Formula & Space group & Case & Method & Result \\
\hline
CoCrTe2Br2 & P-1, #2 & - & rVV10 & largest spin moment on one atom 2.990 μB; energy of mixing from CoTeBr and CrTeBr in the C2/m structure 25.05 meV/atom \\
RbCrSe2 & R-3m & spins parallel & HSEsol & largest spin moment on one atom 3.189 μB \\